Calculated properties

r²SCAN predicts that CuCN2 in Cmcm has a principal component of the electric field gradient at the copper site of -8.76 ×10²¹ V/m², a Cu quadrupolar asymmetry parameter ηQ of 0.12, a Cu quadrupolar coupling magnitude of 46.6 MHz, a frequency of the uppermost Cu NQR line of 23.3 MHz, a principal component of the electric field gradient at the carbon site of -3.76 ×10²¹ V/m² and a C quadrupolar asymmetry parameter ηQ of 0.25. HSE06+SOC predicts that p-type transport in InCu2BSe4 in #82 has a maximum S²σ/τ at room temperature of 14 ×10¹⁰ W/(m K² s), a maximum S²σ/τ at 600 K of 44 ×10¹⁰ W/(m K² s) and a maximum S²σ/τ at 900 K of 69 ×10¹⁰ W/(m K² s). r2SCAN+U gives VTl3F6 in #166 a principal component of the electric field gradient at the vanadium site of 9.06 ×10²¹ V/m², a V quadrupolar asymmetry parameter ηQ of 0.00, a V quadrupolar coupling magnitude of 11.4 MHz, a frequency of the uppermost V NQR line of 2.44 MHz, a principal component of the electric field gradient at the fluorine site of 5.00 ×10²¹ V/m² and a F quadrupolar asymmetry parameter ηQ of 0.44. r2SCAN+rVV10 gives WLaO5 in #1 a volume per atom of 12.7 A^3/atom. r2SCAN with HSE06 band edges predicts that a vacancy on the Si sublattice in ordered MgSiAs0.5P1.5 in #5 (remark: further charges may be stable) has a 300 K emission peak width (FWHM) for capture of a CBM electron by the +1 charge state of 0.44 eV. r²SCAN predicts that Zn3PdSr4 in #25 has a distance between the nearest palladium and zinc atoms of 2.60 Å, a distance between nearest zinc atoms of 2.63 Å, a distance between the nearest strontium and palladium atoms of 3.18 Å and a distance between the nearest strontium and zinc atoms of 3.22 Å. r2SCAN+rVV10 predicts that Sr2La4As3N2 in I4/mmm has an electronic density of states at the Fermi level N(EF) of 0.24 per eV per atom. r2SCAN+SOC predicts that YF3 in #165 has a spin splitting ΔEVB of 0.00 meV, a valence-band spin-splitting strength αv of 0.00 eV Å, a spin-orbit-induced spin splitting in the conduction band of 0.00 meV and a spin-splitting coefficient αCB of 0.00 eV Å.